DFT results

Calculations on HfNbC₂ [R-3m] with r²SCAN yield a (ρλ)_ab of 11.03 10⁻¹⁶ Ω m² and a (ρλ)_c of 10.15 10⁻¹⁶ Ω m².